First-principles data

formula, space group, functional, result
CsIrV2O8, P-3, r2SCAN, mean-field transition temperature T_MF 257 K; Weiss constant θ 256 K
In3MoPd12, "P4/mmm, No. 123", r2SCAN, mean-field transition temperature T_MF 137 K; Weiss constant θ 137 K; magnon band width 212 meV
Mg2MnO4, P4122, r2SCAN+U, mean-field transition temperature T_MF 43 K; Weiss constant θ 43 K; magnon band width 14 meV; magnon stiffness 0.42 meV Å²; magnetic exchange stiffness (A_ex) 0.01 pJ/m
CCa2Mn2Si2, "C2/m, No. 12", r2SCAN, mean-field transition temperature T_MF 1680 K; Weiss constant θ 591 K; magnon band width 603 meV
GeV2O4F2, Pnma, r2SCAN, mean-field transition temperature T_MF 193 K; Weiss constant θ -118 K; maximum spin-wave velocity 16 km/s
C12H16CoN2O8, "Imm2, No. 44", r2SCAN+rVV10, mean-field transition temperature T_MF 11 K; Weiss constant θ -11 K; magnon band width 2.0 meV; maximum spin-wave velocity 2.1 km/s
Mg5Sc2Zr, "Amm2, No. 38", r2SCAN, mean-field transition temperature T_MF 105 K; Weiss constant θ 46 K
Br6MnZn2, "Ibam, No. 72", r2SCAN+U+rVV10, mean-field transition temperature T_MF 6.6 K; Weiss constant θ -6.6 K; magnon band width 0.68 meV; maximum spin-wave velocity 0.65 km/s
Ca2Mn2O5, Pbam, r2SCAN, mean-field transition temperature T_MF 572 K; Weiss constant θ -405 K; maximum spin-wave velocity 26 km/s
Cl2Cu2FeO, "Cmc21, No. 36", r2SCAN, mean-field transition temperature T_MF 285 K; Weiss constant θ -265 K
F6MnTl2, "Fm-3m, No. 225", r2SCAN+U, mean-field transition temperature T_MF 1.2 K; Weiss constant θ -3.5 K; magnon band width 0.40 meV; maximum spin-wave velocity 0.26 km/s
CaCuMg6O8, "P4/mmm, No. 123", r2SCAN, mean-field transition temperature T_MF 414 K; Weiss constant θ 414 K; magnon band width 529 meV
InNi4Pt, "F-43m, No. 216", r2SCAN, mean-field transition temperature T_MF 233 K; Weiss constant θ 233 K; magnon band width 446 meV
La2N5V2, "P1, No. 1", r2SCAN, mean-field transition temperature T_MF 137 K; Weiss constant θ 35 K; magnon band width 120 meV; maximum spin-wave velocity 26 km/s
gamagarite (Ba2FeHO9V2), -, r2SCAN+U, mean-field transition temperature T_MF 49 K; Weiss constant θ -62 K; magnon band width 4.4 meV; maximum spin-wave velocity 2.0 km/s
Ba2O8Ru3, "C2/m, No. 12", r2SCAN, mean-field transition temperature T_MF 413 K; magnon band width 136 meV; min. magnon speed 3.5 km/s
AuNY2, "Cmcm, No. 63", r2SCAN, mean-field transition temperature T_MF 80 K; Weiss constant θ 78 K
AsCoO4Rb, "R-3, No. 148", r2SCAN+U, mean-field transition temperature T_MF 36 K; Weiss constant θ 29 K; magnon band width 12 meV; maximum spin-wave velocity 1.2 km/s
B5Be2GdO11, "Pna21, No. 33", r2SCAN, mean-field transition temperature T_MF 0.32 K; Weiss constant θ 0.32 K
nickel(II) bis(hydrogencyanamide), "Pnnm, No. 58", r2SCAN, mean-field transition temperature T_MF 67 K; Weiss constant θ 67 K; magnon band width 28 meV